1. strontium vanadate fluorapatite (V3Sr5O12F), hole self-trapping: DFT (r2SCAN) stabilisation energy of the self-trapped state 0.60 eV, Et − Ev 1.49 eV, lattice deformation energy 0.89 eV
2. ScBiO3 (space group R3c), hole self-trapping: DFT (r2SCAN) stabilisation energy of the self-trapped state 0.55 eV, Et − Ev 1.32 eV, lattice deformation energy 0.77 eV, hopping activation energy Ea 0.21 eV
3. BeCu2SiSe4 (space group I-42m), excess electron self-trapped as a small polaron: DFT (r2SCAN) (remark: no self-trapped carrier was found) stabilisation energy of the self-trapped state 0.00 eV
4. Sr3TeS2 (space group Immm), hole self-trapping: r²SCAN+rVV10 (remark: no self-trapped carrier was found) stabilisation energy of the self-trapped state 0.00 eV
5. Mo2RuSe4 (space group P-1), hole self-trapping: DFT (r2SCAN) (remark: no self-trapped carrier was found) stabilisation energy of the self-trapped state 0.00 eV
6. La4SiO8 (space group Pnma), hole self-trapping: DFT (r2SCAN) stabilisation energy of the self-trapped state 0.85 eV, Et − Ev 2.44 eV, lattice deformation energy 1.59 eV
7. Sb2Te3 (space group C2/m), self-trapped hole: r²SCAN+rVV10 (remark: no self-trapped carrier was found) stabilisation energy of the self-trapped state 0.00 eV
8. Sn3TiO8 (space group Immm), excess electron self-trapped as a small polaron: DFT (r2SCAN) stabilisation energy of the self-trapped state 0.31 eV, trap level below the conduction band edge 1.04 eV, lattice deformation energy 0.73 eV, hopping activation energy Ea 0.23 eV
9. BaSi6ON8 (space group Imm2), hole self-trapping: DFT (r2SCAN) stabilisation energy of the self-trapped state 0.46 eV, Et − Ev 1.42 eV, lattice deformation energy 0.96 eV, hopping activation energy Ea 0.25 eV
10. MgHgSe2 (space group P3m1), self-trapped hole: r²SCAN+rVV10 (remark: no self-trapped carrier was found) stabilisation energy of the self-trapped state 0.00 eV
11. In7AlAs8 (space group F-43m), self-trapped electron: r²SCAN+rVV10 (remark: no self-trapped carrier was found) stabilisation energy of the self-trapped state 0.00 eV
12. Sc2O2S (space group P6_3/mmc), hole self-trapping: DFT (r2SCAN) (remark: no self-trapped carrier was found) stabilisation energy of the self-trapped state 0.00 eV
13. MgHg2CdTe4 (space group I-42m), self-trapped electron: r²SCAN+rVV10 (remark: no self-trapped carrier was found) stabilisation energy of the self-trapped state 0.00 eV
14. HfCs2F6 (space group P-3m1), hole self-trapping: DFT (r2SCAN) stabilisation energy of the self-trapped state 1.89 eV, Et − Ev 4.71 eV, lattice deformation energy 2.82 eV
15. La2GaN3 (space group C2/c), self-trapped electron: DFT (r2SCAN) (remark: no self-trapped carrier was found) stabilisation energy of the self-trapped state 0.00 eV
16. Ag2SrSiS4 (space group I222), excess electron self-trapped as a small polaron: DFT (r2SCAN) (remark: no self-trapped carrier was found) stabilisation energy of the self-trapped state 0.00 eV
17. Au2ZnF8 (space group P2_1/c), excess electron self-trapped as a small polaron: DFT (r2SCAN) stabilisation energy of the self-trapped state 0.80 eV, trap level below the conduction band edge 1.82 eV, lattice deformation energy 1.02 eV, hopping activation energy Ea 0.39 eV
18. Te2SO7 (space group Pmn2_1), excess electron self-trapped as a small polaron: r²SCAN+rVV10 (remark: The perfect crystal gains by a distortion that a defect or a carrier set off in another calculation, so it is probably unstable at 0 K, and these numbers are for the undistorted form) stabilisation energy of the self-trapped state 1.14 eV, trap level below the conduction band edge 3.04 eV, lattice deformation energy 1.90 eV, hopping activation energy Ea 0.47 eV
19. ScNbO4 (space group Pnc2), self-trapped electron: DFT (r2SCAN) stabilisation energy of the self-trapped state 0.51 eV, trap level below the conduction band edge 1.30 eV, lattice deformation energy 0.79 eV, hopping activation energy Ea 0.11 eV
20. ordered Sr0.5Ca0.5F2 (space group R-3m), hole self-trapping: DFT (r2SCAN) stabilisation energy of the self-trapped state 2.08 eV, Et − Ev 4.95 eV, lattice deformation energy 2.87 eV, hopping activation energy Ea 0.39 eV
21. Cd4TeSeS2 (space group I-42m), hole self-trapping: r²SCAN+rVV10 (remark: no self-trapped carrier was found) stabilisation energy of the self-trapped state 0.00 eV
22. anti-CdCl2-type Cs2O (space group R-3m), self-trapped hole: r²SCAN+rVV10 stabilisation energy of the self-trapped state 0.23 eV, Et − Ev 0.63 eV, lattice deformation energy 0.40 eV, hopping activation energy Ea 0.04 eV
23. Sr3AlP3 (space group Cmce), self-trapped electron: r²SCAN+rVV10 (remark: no self-trapped carrier was found) stabilisation energy of the self-trapped state 0.00 eV
24. Cu3Ag3P2S8 (space group P1), hole self-trapping: DFT (r2SCAN) (remark: no self-trapped carrier was found) stabilisation energy of the self-trapped state 0.00 eV